{"compound": "BaSrS2O8", "space_group": "P-3m1, trigonal", "system": "Sr-site La (La_{Sr}), 16.7% La", "method": "PBEsol", "remark": "doubtful: the moment doesn't fit the electron count, so bands are partly filled on this k-mesh", "total spin magnetic moment of the cell [μB]": 0.778, "highest spin moment of any atom [μB]": 0.181}
{"compound": "RhGaSe3", "system": "neutral Ga vacancy (V_{Ga}) in a sheet, 20-atom cell", "method": "TASK", "total spin magnetic moment of the cell [μB]": 1, "highest spin moment of any atom [μB]": 0.307}